First-principles data

hybrid DFT (HSE06) gives CaRuPb2O6 [R-3] a total spin moment of 2.0 μB/formula unit.

r2SCANh gives strontium hexaferrite (SrFe12O19) [P6_3/mmc] a total spin moment of 20.00 μB/formula unit.

DFT (r2SCAN) gives La3NbO7 [Cmcm] a total spin moment of 0.00 μB/formula unit.

DFT (r2SCAN) gives RuSi2 [I4/mmm] a total spin moment of 0.00 μB/formula unit.

r2SCAN+U gives NiCr3P6Te2O24 [P1] a total spin moment of 2.00 μB/formula unit.

r2SCAN+rVV10 gives Li3BO3 [P21/c] a total spin moment of 0.00 μB/formula unit.

hybrid DFT (HSE06) gives Sc3Ag3VTe8 [R-3m] (remark: another spin order may be lower) a total spin moment of 1.76 μB/formula unit.

DFT (r2SCAN) gives PaUTiO6 [Pc] a total spin moment of 3.00 μB/formula unit.

MS2 predicts that TiBr2 [Fm-3m] (remark: another spin order may be lower) has a total spin moment of 2.00 μB/formula unit.

r2SCAN+rVV10 gives PtV2Te3 [Cm] a total spin moment of 0.00 μB/formula unit.

HSE06+D3(BJ) predicts that Cu3AuF8 [C2/m] (remark: not the ground state) has a total spin moment of 2.00 μB/formula unit.

DFT (LDA) gives MoCrBi4 [C2] a total spin moment of 0.00 μB/formula unit.